When a (101) slab of Cu2InBSe4 [I-4] is calculated with HSE06, as a correction to r2SCAN+rVV10, the surface HSE06 ionisation potential (IP) is 5.71 eV and the surface hybrid-functional (HSE06) electron affinity at the most stable facet is 3.78 eV.
We ran HSE06, as a correction to r2SCAN+U+rVV10 on a (0001) slab of Mn2O3(SeO4) [P-3] (remark: about 0.7 eV less on a face of like energy) and found that its surface HSE06 ionisation potential (IP) is 9.61 eV and its surface hybrid-functional (HSE06) electron affinity at the most stable facet is 6.89 eV.